{"formula": "Ba2Ir2Ga2B", "sg": "C2/m", "xc": "DFT (r2SCAN)", "cell volume (14 atoms) [Å³]": 334.6}
{"formula": "CsNbTeO6", "sg": "P312", "xc": "DFT (r2SCAN)", "cell volume [Å³]": 165.0, "number of formula units Z": 1, "volume per atom [Å³]": 18.33}
{"formula": "GeScSbS4", "sg": "I-4m2", "xc": "DFT (PBE)", "cell volume [Å³]": 311.7, "number of formula units Z": 2}
{"formula": "Cu2O3 (dicopper trioxide)", "sg": "R-3c", "xc": "DFT (r2SCAN)", "cell volume (hexagonal axes, 30 atoms) [Å³]": 281.1}
{"formula": "LaNi2Si", "sg": "R-3m", "xc": "DFT (r2SCAN)", "cell volume (hexagonal axes, Z = 3) [Å³]": 208.3, "volume per atom [Å³]": 17.36}
{"formula": "tetragonal lanthanum oxyfluoride", "xc": "PW91", "cell volume (6 atoms) [Å³]": 97.45, "volume per atom [Å³]": 16.24}
{"formula": "Ba2FeCu3Ga10", "sg": "Cm", "xc": "DFT (r2SCAN)", "cell volume [Å³]": 596.3, "number of atoms in the cell": 32, "volume per atom [Å³]": 18.64}
{"formula": "TiNb3Al6Pt6", "sg": "Pmm2", "xc": "DFT (PBEsol)", "cell volume [Å³]": 245.8, "number of formula units Z": 1, "volume per atom [Å³]": 15.36}
{"formula": "rock-salt zirconium mononitride", "xc": "DFT-LDA", "cell volume [Å³]": 92.67, "number of formula units Z": 4}
{"formula": "SiO2 (silicon dioxide)", "sg": "Cc", "xc": "DFT (r2SCAN)", "cell volume [Å³]": 360.0, "number of atoms in the cell": 24, "volume per atom [Å³]": 15.00}
{"formula": "HgGe5Si2SbAs", "sg": "P3m1", "xc": "DFT (r2SCAN)", "cell volume [Å³]": 505.8, "number of atoms in the cell": 20}
{"formula": "cinnabar mercuric telluride", "xc": "DFT (PBE)", "cell volume [Å³]": 202.3, "number of atoms in the cell": 6}